Compound	Symmetry	Method	Result
Ru2HfZr	Fm-3m	r2SCAN	unit cell volume 273.5 Å³; number of formula units Z 4
TiClBr3	Cc	HSE06+D3(BJ)	unit cell volume (20 atoms) 550.4 Å³
Al7LiO2N6	P2/m	PBEsol	volume of the unit cell 333.4 Å³; number of atoms in the cell 32; volume per atom 10.42 Å³
Ir14Ni	P42/mnm	r2SCAN	volume of the conventional unit cell 432.3 Å³; number of formula units Z 2